Computed values

La₆ON₅ (space group C2/m) by DFT-r2SCAN → lanthanum 5d density of states at the Fermi energy per eV per lanthanum atom 0.27, lanthanum 4f density of states at the Fermi energy per eV per lanthanum atom 0.029, oxygen 2p density of states at the Fermi energy per eV per oxygen atom 0.019, nitrogen 2p density of states at the Fermi energy per eV per nitrogen atom 0.037
intermetallic Y₃Ni₆Al₂ (space group Im-3m) by DFT-r2SCAN → yttrium 4d density of states at the Fermi energy per eV per yttrium atom 0.64, nickel 3d density of states at the Fermi energy per eV per nickel atom 0.35, aluminum 3p density of states at the Fermi energy per eV per aluminum atom 0.55
intermetallic Tm₂Au₂In (space group P4/mbm) by DFT-r2SCAN → thulium 5d density of states at the Fermi energy per eV per thulium atom 0.71, gold 5d density of states at the Fermi energy per eV per gold atom 0.063, indium 5s density of states at the Fermi energy per eV per indium atom 0.035, indium 5p density of states at the Fermi energy per eV per indium atom 0.39
BaFe₂AsP (space group I4mm) by DFT-r2SCAN → barium 5d density of states at the Fermi energy per eV per barium atom 0.097, iron 3d density of states at the Fermi energy per eV per iron atom 0.14, arsenic 4s density of states at the Fermi energy per eV per arsenic atom 0.006, arsenic 4p density of states at the Fermi energy per eV per arsenic atom 0.047, phosphorus 3p density of states at the Fermi energy per eV per phosphorus atom 0.046
Ti5NbRh6 (space group Immm) by DFT-r2SCAN → titanium 3d density of states at the Fermi energy per eV per titanium atom 0.60, niobium 4d density of states at the Fermi energy per eV per niobium atom 0.69, rhodium 4d density of states at the Fermi energy per eV per rhodium atom 0.23
intermetallic CrIr₄Ga₃ (space group P4/mmm) by DFT-r2SCAN → chromium 3d density of states at the Fermi energy per eV per chromium atom 0.67, iridium 5d density of states at the Fermi energy per eV per iridium atom 0.29, gallium 4s density of states at the Fermi energy per eV per gallium atom 0.004, gallium 4p density of states at the Fermi energy per eV per gallium atom 0.043
lanthanum tin bismuth selenide (La₄SnBiSe₂) (space group P2/m) by r2SCAN+rVV10 → selenium 4p density of states at the Fermi energy per eV per selenium atom 0.046
Y2AgIn2 (space group Amm2) by DFT-r2SCAN → yttrium 4d density of states at the Fermi energy per eV per yttrium atom 1.18, silver 4d density of states at the Fermi energy per eV per silver atom 0.059, indium 5s density of states at the Fermi energy per eV per indium atom 0.026, indium 5p density of states at the Fermi energy per eV per indium atom 0.37
intermetallic Mn₂Ni₃Zn (space group P4/mmm) by DFT-r2SCAN → manganese 3d density of states at the Fermi energy per eV per manganese atom 0.14, nickel 3d density of states at the Fermi energy per eV per nickel atom 0.36, zinc 3d density of states at the Fermi energy per eV per zinc atom 0.007
titanium nickel phosphide (Ti₂NiP) (space group P2₁/m) by DFT-r2SCAN → titanium 3d density of states at the Fermi energy per eV per titanium atom 0.89, nickel 3d density of states at the Fermi energy per eV per nickel atom 0.38, phosphorus 3p density of states at the Fermi energy per eV per phosphorus atom 0.072
La₂CuAgAs₂O₂ (space group P-4m2) by DFT-r2SCAN → lanthanum 5d density of states at the Fermi energy per eV per lanthanum atom 0.13, lanthanum 4f density of states at the Fermi energy per eV per lanthanum atom 0.056, copper 3d density of states at the Fermi energy per eV per copper atom 0.44, silver 4d density of states at the Fermi energy per eV per silver atom 0.30, arsenic 4s density of states at the Fermi energy per eV per arsenic atom 0.018, arsenic 4p density of states at the Fermi energy per eV per arsenic atom 1.22
BaPd2In2 (space group I4/mmm) by DFT-r2SCAN → barium 5d density of states at the Fermi energy per eV per barium atom 0.49, palladium 4d density of states at the Fermi energy per eV per palladium atom 0.18, indium 5s density of states at the Fermi energy per eV per indium atom 0.048, indium 5p density of states at the Fermi energy per eV per indium atom 0.62
V2Ru3 (space group I4/mmm) by DFT-r2SCAN → vanadium 3d density of states at the Fermi energy per eV per vanadium atom 0.95, ruthenium 4d density of states at the Fermi energy per eV per ruthenium atom 0.51
calcium nickel silicide (Ca₃Ni₃Si₂) (space group Pnma) by DFT-r2SCAN → calcium 3d density of states at the Fermi energy per eV per calcium atom 0.39, nickel 3d density of states at the Fermi energy per eV per nickel atom 0.48, silicon 3p density of states at the Fermi energy per eV per silicon atom 0.39
intermetallic ScIn₂Al (space group P4/mmm) by DFT-r2SCAN → scandium 3d density of states at the Fermi energy per eV per scandium atom 0.66, indium 5s density of states at the Fermi energy per eV per indium atom 0.097, indium 5p density of states at the Fermi energy per eV per indium atom 0.21, aluminum 3p density of states at the Fermi energy per eV per aluminum atom 0.23
ordered Rb₀.₅Na₀.₅Tl₂ (space group P6/mmm) by DFT-r2SCAN → thallium 6s density of states at the Fermi energy per eV per thallium atom 0.092, thallium 6p density of states at the Fermi energy per eV per thallium atom 0.55